Simulation summary

At the GGA-PBEsol level, TiAl$_5$TaCr$_2$ [Cm] shows a cell volume of 261.7 Å³ and a number of atoms in the cell of 18.
At the r2SCAN+D3(BJ)-ATM level, V$_2$AlC [R3m] shows a unit cell volume (hexagonal axes) of 140.6 Å³, a number of atoms in the cell of 12 and a volume per atom of 11.72 Å³.
According to r²SCAN, LaTc3O12 [R3c] has a unit cell volume (hexagonal axes, Z = 6) of 1886 Å³ and a volume per atom of 19.65 Å³.
According to r²SCAN, Cs2NiBi2 [Cmcm] has a cell volume V (20 atoms) of 797.3 Å³ and a volume per atom of 39.87 Å³.
According to vdW-DF2, ZrP$_2$O$_6$F$_2$ [P-3m1] (remark: doubtful: it relaxed to a cell whose proportions differ from the given one's by over 8%) has a unit cell volume of 150.6 Å³ and a number of formula units Z of 1.
According to r²SCAN, ThTe [I4$_1$md] has a volume of the conventional unit cell (Z = 4) of 257.6 Å³ and a volume per atom of 32.20 Å³.
At the LDA level, GaAlS$_3$ [R-3] shows a unit cell volume (hexagonal axes, 30 atoms) of 520.0 Å³ and a volume per atom of 17.33 Å³.
According to MACE-MPA-0 (machine-learned potential), orthorhombic RuB$_2$ has a volume of the conventional unit cell of 53.33 Å³ and a number of atoms in the cell of 6.
According to r2SCAN+SOC, ZrScAg$_8$ [P4/m] has a cell volume (Z = 1) of 178.2 Å³.
According to GFN1-xTB (tight binding), Ga4P3As [Pm] has a cell volume of 182.8 Å³ and a number of formula units Z of 1.
At the AM05 level, Ru$_2$PdAl$_2$ [Fmm2] shows a volume of the unit cell of 270.0 Å³ and a number of atoms in the cell of 20.
At the GGA-PBE level, TaNb3N4O4 [Cm] shows a volume of the unit cell (24 atoms) of 329.0 Å³ and a volume per atom of 13.71 Å³.
According to r2SCAN+rVV10, BeCdSn$_2$As$_4$ [I-4] has a unit cell volume of 396.8 Å³, a number of formula units Z of 2 and a volume per atom of 24.80 Å³.
According to r²SCAN, RhIrCu$_6$ [P4/mmm] has a unit cell volume of 97.45 Å³, a number of atoms in the cell of 8 and a volume per atom of 12.18 Å³.
At the r²SCAN level, WTi$_5$C$_6$ [C2/m] shows a volume of the unit cell (Z = 2) of 243.1 Å³.
At the GGA-PBEsol level, α-TiPt shows a volume of the unit cell of 60.37 Å³ and a number of atoms in the cell of 4.
At the WC level, B2 MgAu [Pm-3m] shows a unit cell volume of 34.94 Å³ and a number of atoms in the cell of 2.
At the GGA-PBE level, LaRhIn [P-62m] shows a unit cell volume of 212.5 Å³, a number of formula units Z of 3 and a volume per atom of 23.61 Å³.
According to GGA-PBEsol, MgHg$_2$ZnO$_4$ [Cm] has a unit cell volume (16 atoms) of 228.2 Å³ and a volume per atom of 14.27 Å³.
According to HSE, MgZnO$_2$ [I-42d] has a cell volume V of 189.9 Å³, a number of formula units Z of 4 and a volume per atom of 11.87 Å³.
At the rev-vdW-DF2 level, α-AgF$_2$ [Pbca] shows a volume of the unit cell (Z = 4) of 171.6 Å³.
According to r²SCAN, ZrNbF$_6$ [Fm-3m] has a cell volume V (Z = 4) of 574.4 Å³.
At the r²SCAN level, Ba$_8$SrAu$_5$ [C2/m] shows a cell volume of 1319 Å³, a number of atoms in the cell of 28 and a volume per atom of 47.11 Å³.
At the MACE-MPA-0 (machine-learned potential) level, Pd3PtSe8 [R-3] shows a cell volume V (hexagonal axes) of 730.1 Å³ and a number of formula units Z of 3.
According to PET-OMat-S (machine-learned potential), C2GeSi5 [Pmm2] has a unit cell volume of 123.0 Å³ and a number of formula units Z of 1.
At the rev-vdW-DF2 level, PtSe$_2$Br$_6$ [P-1] shows a unit cell volume (Z = 1) of 280.9 Å³.
According to PET-OMat-S (machine-learned potential), Sr2ZnNi3Si4N2 [C222] has a cell volume (24 atoms) of 366.5 Å³.
According to r²SCAN, Mn [Im-3m] (remark: not the ground state) has a unit cell volume (2 atoms) of 21.64 Å³ and a volume per atom of 10.82 Å³.
According to r²SCAN, Li$_2$LuAg [F-43m] has a cell volume of 319.0 Å³, a number of formula units Z of 4 and a volume per atom of 19.94 Å³.
At the r²SCAN level, HfZr$_3$O$_8$ [P-1] shows a cell volume V (24 atoms) of 281.8 Å³ and a volume per atom of 11.74 Å³.
According to r²SCAN, CdZn$_3$Se$_4$ [P-43m] has a volume of the unit cell (8 atoms) of 193.1 Å³ and a volume per atom of 24.14 Å³.
At the r2SCAN+rVV10 level, Eu(OH)Cl·2H$_2$O [P2$_1$] shows a conventional cell volume of 230.4 Å³ and a number of formula units Z of 2.